Simulation summary

When CoAlSi (P21/m) is calculated with HISS, the theoretical band gap Eg is 0.0 eV.